DFT results

formula & symmetry & case & functional & result \\
\hline
tetragonal NaLi$_{2}$BrI$_{2}$ & I4/mmm, no. 139 & at 4 GPa & HSE06 hybrid DFT & theoretical lowest direct bandgap 5.618 eV \\
monoclinic Cu$_{2}$NiSnS$_{4}$ & C2, no. 5 & - & r2SCAN meta-GGA & abs(m$_{spin}$) on Ni (SOC) 1.21 μ_B \\
(110)-oriented orthorhombic Y$_{3}$Zn$_{2}$Al$_{3}$ surface & Cmcm, no. 63 & 8.1 Å thick film & HSEsol & average DOS within approximately ±0.2 eV of the Fermi level 0.549 states/eV per atom \\
MnP-type NiGe & - & uniaxial strain ∥ [010]: -1.5% & DFT (PBEsol) & electron-phonon interaction constant lambda 0.217; average distance an electron travels between collisions at 300 K 12.97 nm \\